[r²SCAN] CoRhPt (No. 107): E_above_hull = 21 meV/atom, E_coh = 5.35 eV/atom, N(E_F) = 0.64 per eV per atom, bare Sommerfeld coefficient = 4.50 mJ/(mol K²), density = 14.56 g/cc, formation enthalpy with spin-orbit coupling = -0.065 eV/atom
[GGA-PBEsol] gallium monoarsenide (GaAs) (No. 194): wavenumber of the lowest-lying optical phonon at the Brillouin zone centre (negative if imaginary) = 90.74 cm^-1, orientation-averaged linear thermal expansion coefficient α_L(300 K) = 19.74 ppm/°C, CTE perpendicular to c at 300 K = 12.06 ppm/°C, linear thermal expansion coefficient parallel to the c axis at 300 K = 35.11 ppm/°C, macroscopic Grüneisen parameter at 300 K = 2.187, Cp (300 K) = 50.98 J/(mol K) [observed: GaAs (F-43m): linear thermal expansion coefficient 5.8 10⁻⁶/K (300 K), Grüneisen parameter 0.72 (298 K); GaAs (zincblende, F-43m): linear thermal expansion coefficient 6 10⁻⁶/K, linear thermal expansion coefficient 5.7 10⁻⁶/K, heat capacity 50.6 J/(mol K) (300 K)]
[GGA-PBEsol] chalcopyrite-type NaPN2: wavenumber of the lowest-lying optical phonon at the Brillouin zone centre (negative if imaginary) = 146.6 cm^-1, orientation-averaged linear thermal expansion coefficient α_L(300 K) = 7.010 ppm/°C, macroscopic Grüneisen parameter at 300 K = 1.126, Cp (300 K) = 64.68 J/(mol K), S at 298.15 K = 57.68 J/(mol K)
[r²SCAN] Ba3Cu2O5 (No. 71): S_vib(50 K) = 24 J/(mol K), S_vib(100 K) = 83 J/(mol K), S_vib(200 K) = 194 J/(mol K), S_vib(298 K) = 278 J/(mol K), S_vib(600 K) = 441 J/(mol K), S_vib(1000 K) = 566 J/(mol K)
[r²SCAN] CaCe2PuN4 (No. 74): E_above_hull = 22 meV/atom, E_coh = 5.62 eV/atom, N(E_F) = 0.48 per eV per atom, bare Sommerfeld coefficient = 9.04 mJ/(mol K²), density = 8.11 g/cc
[r²SCAN+rVV10] La5PdTe4 (No. 139): E_above_hull = 56 meV/atom, E_coh = 5.14 eV/atom, N(E_F) = 0.72 per eV per atom, bare Sommerfeld coefficient = 17.0 mJ/(mol K²), density = 6.67 g/cc, formation enthalpy with spin-orbit coupling = -1.577 eV/atom
[r²SCAN] La8MgCu2 (C2/m): E_above_hull = 29 meV/atom, E_coh = 3.79 eV/atom, N(E_F) = 0.97 per eV per atom, bare Sommerfeld coefficient = 25.2 mJ/(mol K²), density = 6.07 g/cc
[r²SCAN] Ba3Pa2PuN6 (No. 12): E_above_hull = 0.0 meV/atom, E_coh = 5.67 eV/atom, N(E_F) = 0.33 per eV per atom, bare Sommerfeld coefficient = 9.5 mJ/(mol K²), density = 9.10 g/cc, formation enthalpy with spin-orbit coupling = -1.452 eV/atom
[GGA-PBEsol] TiMo3 (P4/mmm): S at 298.15 K = 113.16 J/(mol K)
[r²SCAN+rVV10] BiTe2 (No. 12): C_v(50 K) = 46.8 J/(mol K), C_v(100 K) = 65.1 J/(mol K), C_v(200 K) = 72.0 J/(mol K), C_v(298 K) = 73.5 J/(mol K), C_v(600 K) = 74.4 J/(mol K), C_v(1000 K) = 74.7 J/(mol K)
[PBEsol+DMFT] ScPd2In2(0001) surface (No. 164), 5.5-Å-thick slab: Sommerfeld coefficient γ = 5.690 mJ/(mol K²)
[r²SCAN] Y2AgZn3 (Fmmm): E_above_hull = 27 meV/atom, E_coh = 2.98 eV/atom, N(E_F) = 0.64 per eV per atom, bare Sommerfeld coefficient = 9.00 mJ/(mol K²), density = 6.51 g/cc